Simulation summary

Within MACE-MPA-0 (machine-learned potential), Si substituting for C (site 2 of 2) in TiNbC (R3m) (1 in 8) is found to have a substitution energy of 2.7 eV.

Within MACE-MPA-0 (machine-learned potential), Cu on the Ni site (site 3 of 3) in Ca2IrNi4Sb3 (C222) (1 out of 12) is found to have a substitution energy of 0.2 eV.